{"formula": "CuOSc", "sg": "R3", "xc": "r²SCAN", "unit cell volume (hexagonal axes) [Å³]": 2825, "number of formula units Z": 72}